We ran r2SCAN on Cs2CdZn2O4 [C2/m] and found that its electrons per atom (filled shells, O 2p) is 5.3 and its band centre from the valence band top (filled shells, O 2p) is -2.13 eV.

We ran r²SCAN+U on FeSb(P2O7)2 [Pna21] and found that its electrons per atom (filled shells, Fe 3d) is 5.5, its band centre from the valence band top (filled shells, Fe 3d) is -5.66 eV, its electrons per atom (filled shells, Sb 5s) is 0.7, its band centre from the valence band top (filled shells, Sb 5s) is -10.47 eV, its electrons per atom (filled shells, Sb 5p) is 1.1 and its band centre from the valence band top (filled shells, Sb 5p) is -7.08 eV.

We ran r2SCAN on Gd2Co7-type Fe$_7$Th$_2$ and found that its electrons per atom (filled shells, Th 6d) is 3.2, its band centre from the Fermi level (filled shells, Th 6d) is -2.66 eV, its electrons per atom (filled shells, Th 5f) is 0.6, its band centre from the Fermi level (filled shells, Th 5f) is -1.64 eV, its electrons per atom (filled shells, Fe 3d) is 6.7 and its band centre from the Fermi level (filled shells, Fe 3d) is -2.56 eV.

When CoSnS$_2$O$_8$ [P$\bar{1}$] is calculated with r²SCAN+U, the electrons per atom (filled shells, Co 3d) is 7.2, the band centre from the valence band top (filled shells, Co 3d) is -2.46 eV, the electrons per atom (filled shells, Sn 5s) is 1.9, the band centre from the valence band top (filled shells, Sn 5s) is -3.49 eV, the electrons per atom (filled shells, Sn 5p) is 0.8 and the band centre from the valence band top (filled shells, Sn 5p) is -5.04 eV.